## C4H12Cl4S2Sn (space group P2_1/c)
r2SCAN+rVV10 results
hole eff. mass (12° from a): 1.7 m₀
hole mass along the b-axis: 1.8 m₀
hole effective mass at 12° from the normal to the ab plane: 4.5 m₀

## Na2LiCuTe2 (space group Ibam)
r2SCAN results
me*[001]: 0.20 m₀
electron effective mass along b: 0.20 m₀
electron effective mass along the a axis: 0.21 m₀

## La-123 (Ba2LaCu3O7)
r2SCAN results
shear modulus G: 62.1 GPa
tensile modulus: 160 GPa
Poisson ratio: 0.29
crystallographic density Dx: 6.64 g/cm^3
K: 122 GPa
universal anisotropy index A^U: 0.26

## SrWO4 (space group I41/amd)
r2SCAN results
ΔEf: -2.8 eV/atom
observed: SrWO4 (I41/a): formation enthalpy = -393 kcal/mol (298 K)

## RbKSiOSeS (space group P-1)
r2SCAN+rVV10 results
ΔEf: -1.7 eV/atom

## ordered SrSe0.5Te0.5 (space group P4/nmm)
LDA results
orientationally averaged effective hole mass (harmonic average): 0.520 m₀

## La3AlSe2 (space group Immm)
r2SCAN+rVV10 results
remark: metallic, and in good metals electrons carry most of the heat
bulk modulus divided by modulus of rigidity: 1.83
compressional wave velocity: 4.35 km/s
transverse sound velocity: 2.45 km/s
Debye-averaged speed of sound: 2.72 km/s
Debye characteristic temperature: 262 K
minimum lattice thermal conductivity κ_min: 0.54 W/m·K

## AcV3(BO3)4 (space group R3)
r2SCAN+U results
Curie temperature (Tc): 13 K
mean-field ordering temperature: 18 K
ΘCW: 18 K
bandwidth of the spin-wave dispersion: 7.7 meV
magnon stiffness constant D: 15 meV Å²
exchange stiffness constant Aex: 0.17 pJ/m

## BaNiCr2O8 (space group R-3), at 600 K
r2SCAN+U results
phonon frequency at which cumulative κ_lat reaches 50% of the total: 52 cm^-1
phonon frequency at which cumulative κ_lat reaches 90% of the total: 210 cm^-1

## HfTi4Mn (space group C2/m), -3.6% biaxial strain in the (001) plane
PBEsol results
lowest ω_opt(Γ) (< 0 if imaginary): 103.4 cm^-1

## BaSr2Te3 (space group P-3m1), at 300 K
r2SCAN+rVV10 results
lattice thermal conductivity κL: 6.8 W/m·K
κL (isotopically pure): 7.0 W/m·K
κL at 100 nm grain size: 4.8 W/m·K
lattice contribution to the thermal diffusivity: 6.5 mm²/s
CV/V: 1.04 MJ/(m³ K)
heat-capacity-weighted anharmonic phonon linewidth as a percentage of frequency: 0.86

## Na2InPuBr8 (space group P2/m)
r2SCAN+U results
hull distance: 36 meV/atom
crystallographic density Dx: 4.46 g/cm^3

## IrPt2Cu (space group Cmmm)
r2SCAN results
Im ε_inter at ħω = 0.5 eV: 138
Im ε_inter at ħω = 0.75 eV: 80
Im ε_inter at ħω = 1 eV: 49
Im ε_inter at ħω = 1.25 eV: 35
Im ε_inter at ħω = 1.5 eV: 27
Im ε_inter at ħω = 2 eV: 21

## ZnGa2GeO6 (space group P-3m1)
HSE06+D3(BJ) results
computed energy gap: 0.9 eV

## Sr6Pd2Cu (space group C2/m)
r2SCAN+rVV10 results
intraband plasma frequency: 2.95 eV
root-mean-square Fermi velocity: 4.86 ×10⁵ m/s
λ × ρ0: 28.7 ×10⁻¹⁶ Ω m²
lowest plasma frequency ωp: 2.56 eV
ħω_p (max): 3.52 eV
ρ0λ along the best axis: 21.1 ×10⁻¹⁶ Ω m²

## PrOI (space group P4/nmm)
r2SCAN+rVV10 results
root-mean-square displacement of Pr along one axis at 0 K: 0.033 angstrom
root-mean-square displacement of O along one axis at 0 K: 0.055 angstrom
root-mean-square displacement of I along one axis at 0 K: 0.043 angstrom

## MgCd3S2Se2 (space group R3m)
PBEsol+D3(BJ) results
lowest ω_opt(Γ) (< 0 if imaginary): 25.61 cm^-1

## Fm-3m HfO2(111) on P63/m Ca5P3O12F(0001)
r2SCAN+rVV10 results
ideal work of separation: 0.79 J m⁻²
minimum atom–atom distance between film and substrate: 2.16 angstrom
interfacial dipole shift: 1.53 eV

## SrCuCo2F8 (space group Cmmm)
r2SCAN+U results
energy separation to the next valence band of the same spin: 0.18 eV

## Pt3Cu2Zn (space group P-3m1)
r2SCAN results
density of states at the Fermi energy: 0.29 per eV per atom

## InPO4 (space group Pnma)
r2SCAN results
remark: without LO-TO splitting
ω_max(Γ): 1152 cm^-1

## Na2LiCoH6 (space group P-3m1), neutral cobalt-on-lithium antisite, 60-atom cell, from the pure elements
r2SCAN results
formation enthalpy: 1.6 eV

## stannite Cu2ZnSnSe4
r2SCAN results
cohesion energy: 3.30 eV/atom

## MgNi2O3(O2) (space group Cmcm), (021) slab, top layer a half layer of Ni, then a half layer of Mg, a half layer of O, a half layer of O, a half layer of O, a half layer of O, a half layer of Mg, a half layer of Ni and O
r2SCAN results
isotropic surface stress f (tensile positive): -0.1 N/m

## wurtzite BeO (space group P63mc)
PET-OMAD-S (machine-learned potential) results
average κL at room temperature: 346.6 W/m·K
lattice thermal conductivity perpendicular to the c axis at room temperature: 347.9 W/m·K
c-axis κ_lat at room temperature: 344.0 W/m·K
direction-averaged lattice contribution to the thermal conductivity at room temperature with every element isotopically pure: 353.6 W/m·K
observed: thermal conductivity = 250 W/(m K) (substrate), thermal conductivity = 370 W/(m K) (bromellite, in the basal plane), thermal conductivity = 260 W/(m K) (beryllia, 298 K)

## Ca2OsO6 (space group P4_2/mnm)
HSE06 results
computed minimum direct band gap: 2.02 eV
computed fundamental gap including spin–orbit effects: 1.93 eV
computed SOC-corrected minimum direct gap: 1.93 eV

## Ag2CuPS4 (space group I-4)
PET-OMAD-S (machine-learned potential) results
bulk modulus K: 73 GPa

## Al2SiO5 (space group Pnnm), at 300 K
r2SCAN results
a-axis lattice thermal conductivity: 8.0 W/m·K
lattice thermal conductivity along the b axis: 13 W/m·K
lattice thermal conductivity along the c axis: 13 W/m·K
observed: thermal conductivity = 7.57 W/(m K) (andalusite, 298 K, natural), thermal conductivity = 7.57 W/(m K) (andalusite, polycrystal, 298 K)

## Cu7Si (space group Fm-3m)
rSCAN results
computed energy gap: 0.0 eV

## ScInZnSe3 (110) surface (space group Cmcm), 7.5 Å film
PBEsol results
specific surface energy: 0.5 J m⁻²

## cubic PbS(110) on top of monoclinic ScNbO4(110)
r2SCAN+rVV10 results
ideal work of separation: 0.56 J m⁻²
minimum atom–atom distance between film and substrate: 2.37 angstrom
interfacial dipole shift: 0.01 eV

## CuTaF6 (01-12) surface (space group R-3)
the study of adsorption in HSE06 (starting from r2SCAN+rVV10's structures) results
energy of adsorption of CO from the Heyd–Scuseria–Ernzerhof (HSE06) functional: -1.05 eV